Calculated properties

Calculations on CdRhF5 in C2/c with r²SCAN yield a m*_h,∥c of 1.9 m_e and an effective hole mass m_h along the reciprocal axis a* of 24 m_e.
Calculations on FrPt2S3 in R-3m with r2SCAN+rVV10 yield an in-plane (ab) hole effective mass of 1.7 m_e and a m*_h,∥c of 3.5 m_e.
Calculations on SbOBr in C2/m with r2SCAN+rVV10 yield a valence-band hole effective mass at an angle of 7° to a of 0.27 m_e, a m_h at 7° to the (001) plane normal of 2.3 m_e and a b-axis hole effective mass of 3.7 m_e.
Calculations on KTaI3Cl3 in R3m with r2SCAN+rVV10 yield an in-plane (ab) hole effective mass of 0.88 m_e and a m*_h,∥c of 2.9 m_e.
Calculations on Ca2FeSbO6 in I4/m with r2SCAN+U yield an in-plane (ab) hole effective mass of 1.1 m_e.
With r2SCAN+rVV10, we obtain for CsAlP2Se2S5 in C2 a hole mass m_h at 20 degrees from [10−1] of 1.7 m_e, a b-axis hole effective mass of 2.7 m_e and a hole mass m_h at 6 degrees from [101] of 3.2 m_e.
With r2SCAN+U+rVV10, we obtain for NH4CoPO4·H2O in Pnma a b-axis hole effective mass of 1.4 m_e and a m*_h,∥c of 3.8 m_e.
With r2SCAN+U, we obtain for LiYMo3O8 in P3m1 an in-plane (ab) hole effective mass of 4.4 m_e and a m*_h,∥c of 17 m_e.